Computed values

Q: What does DFT (r2SCAN) give for rhombohedral Ba2MgB6O12 in R-3 (at 600 K)?
A: The grain-interior phonon thermal conductivity parallel to a at 100 nm grain size is 1.6 W/(m·K) and the lattice thermal conductivity κL of an individual 100 nm crystallite along the b axis is 1.6 W/(m·K).

Q: What does DFT (r2SCAN) give for orthorhombic YWN3 in Cmcm (at 600 K)?
A: The grain-interior phonon thermal conductivity parallel to a at 100 nm grain size is 8.5 W/(m·K), the lattice thermal conductivity κL of an individual 100 nm crystallite along the b axis is 2.4 W/(m·K) and the intragrain lattice thermal conductivity along c for a grain size of 100 nm is 5.0 W/(m·K).

Task: estimate the DFT (r2SCAN) result for hexagonal Sm3MnAlS7 in P6_3 (at 600 K).
Answer: grain-interior phonon thermal conductivity parallel to a at 100 nm grain size 0.78 W/(m·K), lattice thermal conductivity κL of an individual 100 nm crystallite along the b axis 0.78 W/(m·K) and intragrain lattice thermal conductivity along c for a grain size of 100 nm 1.1 W/(m·K)

Q: What does r²SCAN+rVV10 give for monoclinic MnGeSe3 in P2_1/m (at 300 K) (remark: metallic, and in good metals electrons carry most of the heat; the lattice part leaves out scattering by electrons, so may be too high)?
A: The grain-interior phonon thermal conductivity parallel to a at 100 nm grain size is 2.1 W/(m·K), the lattice thermal conductivity κL of an individual 100 nm crystallite along the b axis is 3.2 W/(m·K) and the intragrain lattice thermal conductivity along c for a grain size of 100 nm is 0.36 W/(m·K).

Q: What does DFT (r2SCAN) give for monoclinic BaLa2IrO6(O2) in P2/m (at 600 K)?
A: The grain-interior phonon thermal conductivity parallel to a at 100 nm grain size is 1.5 W/(m·K), the lattice thermal conductivity κL of an individual 100 nm crystallite along the b axis is 1.9 W/(m·K) and the intragrain lattice thermal conductivity along c for a grain size of 100 nm is 1.2 W/(m·K).

Q: What does DFT (r2SCAN) give for monoclinic NaGeSbO5 in C2/c (at 600 K)?
A: The grain-interior phonon thermal conductivity parallel to a at 100 nm grain size is 1.8 W/(m·K), the lattice thermal conductivity κL of an individual 100 nm crystallite along the b axis is 1.6 W/(m·K) and the intragrain lattice thermal conductivity along c for a grain size of 100 nm is 1.9 W/(m·K).

Q: What does r²SCAN+rVV10 give for orthorhombic ScOBr (scandium oxybromide) in Pmmn (at 300 K)?
A: The grain-interior phonon thermal conductivity parallel to a at 100 nm grain size is 7.5 W/(m·K), the lattice thermal conductivity κL of an individual 100 nm crystallite along the b axis is 6.8 W/(m·K) and the intragrain lattice thermal conductivity along c for a grain size of 100 nm is 0.43 W/(m·K).

Q: What does DFT (r2SCAN) give for baddeleyite-type NbON in P21/c (at 300 K)?
A: The grain-interior phonon thermal conductivity parallel to a at 100 nm grain size is 11 W/(m·K), the lattice thermal conductivity κL of an individual 100 nm crystallite along the b axis is 13 W/(m·K) and the intragrain lattice thermal conductivity along c for a grain size of 100 nm is 12 W/(m·K).